First-principles data

With DFT-PBEsol, we obtain for YBiO3 in R-3 a volume of the unit cell (hexagonal axes) of 456.2 Å³, a number of formula units Z of 6 and a volume per atom of 15.21 Å³.